Computed values

Calculations on HfPd3 (Pm-3m, no. 221) with HSE06 yield a density of states N(E) averaged over approximately EF ± 0.4 eV of 0.228 states/eV per atom.
Calculations on Ti5PdSb2 (C2/c, no. 15) with r2SCAN yield a density of states N(E) averaged over approximately EF ± 0.4 eV of 1.116 states/eV per atom.